Simulation summary

We ran GGA-PBE on SnGeO4 [Cmmm] and found that its conventional cell volume is 133.9 Å³ and its number of formula units Z is 2.

When FeNiCuKrS₄ [P1] is calculated with r2SCAN+rVV10, the unit-cell volume is 1576 Å³ and the number of atoms in the cell is 80.

When AgCsSiF₆ [P312] is calculated with r²SCAN, the volume of the unit cell is 171.4 Å³ and the number of atoms in the cell is 9.

We ran HSEsol on CaTe2O5 [P21/c] and found that its cell volume V (32 atoms) is 530.9 Å³ and its volume per atom is 16.59 Å³.

We ran r2SCAN+rVV10 on MnCrF₆ [R3̄] and found that its volume of the conventional unit cell (hexagonal axes, Z = 3) is 274.7 Å³.

We ran GGA-PBEsol on Ga₂InRu₆Nb₃ [Immm] and found that its cell volume V is 355.4 Å³ and its number of formula units Z is 2.

We ran PBEsol+D3 on ZnBeSe₂ [I4̄2d] and found that its cell volume is 303.4 Å³ and its number of formula units Z is 4.

When SnMgLi₂ [F4̄3m] is calculated with r2SCAN+rVV10, the cell volume (Z = 4) is 307.7 Å³.

When Nb₅Te₄ [I4/m] is calculated with GGA-PBEsol, the cell volume V is 382.4 Å³, the number of formula units Z is 2 and the volume per atom is 21.24 Å³.

We ran HSE on PbRa₂BaF₈ [P4/mmm] and found that its unit cell volume (Z = 1) is 242.8 Å³ and its volume per atom is 20.23 Å³.

We ran SevenNet-0 (machine-learned potential) on AlGaInN₃ [I4mm] and found that its unit cell volume (Z = 2) is 135.4 Å³.

When LiGaS2 [Cm] is calculated with GGA-PBEsol, the volume of the conventional unit cell is 160.0 Å³ and the number of atoms in the cell is 8.

We ran AM05 on half-Heusler NiScSb and found that its cell volume V is 218.1 Å³, its number of formula units Z is 4 and its volume per atom is 18.18 Å³.

We ran PBE+D3(BJ) on AgH₄InO₄ [P2/m] and found that its unit-cell volume is 101.8 Å³ and its number of formula units Z is 1.

We ran r²SCAN on titanium diphosphide [Pnma] and found that its unit cell volume (Z = 4) is 170.6 Å³.

We ran r2SCAN+rVV10 on SmAl₃B₄O₁₂ [R32] and found that its cell volume V (hexagonal axes) is 543.0 Å³ and its number of formula units Z is 3.

When Al₄RuAgCo₄ [P2/m] is calculated with r²SCAN (remark: doubtful), the volume of the conventional unit cell is 133.1 Å³ and the number of atoms in the cell is 10.

We ran r²SCAN on Zn2PN3 [Cc] and found that its unit cell volume (Z = 8) is 500.2 Å³.

When Ba₂OCl₂ [Ibam] is calculated with r²SCAN, the unit cell volume is 582.5 Å³ and the number of atoms in the cell is 20.

When NbIrPb [F-43m] is calculated with r²SCAN, the conventional cell volume (Z = 4) is 248.8 Å³.

When C₅H₄N₂O₃S₂ [P1̄] is calculated with HSE06+D3, the conventional cell volume is 356.8 Å³ and the number of atoms in the cell is 32.

When rock-salt NaCl [Fm-3m] is calculated with SCAN, the unit cell volume (Z = 4) is 173.6 Å³ and the volume per atom is 21.71 Å³.

When Ti₆TeSe [Pm3̄] is calculated with GGA-PBEsol, the unit cell volume is 128.6 Å³ and the number of atoms in the cell is 8.

When silver(II) oxide [P4₂/mmc] is calculated with MACE-MPA-0 (machine-learned potential), the unit cell volume (4 atoms) is 59.74 Å³.